Simulation summary

| Crystal | Symmetry | System | Theory | Average isomer shift relative to InSb [mm/s] |
|---|---|---|---|---|
| FeSb2Se4 | #12 | Sb-121 Mossbauer data | r²SCAN+rVV10 | -6.28 |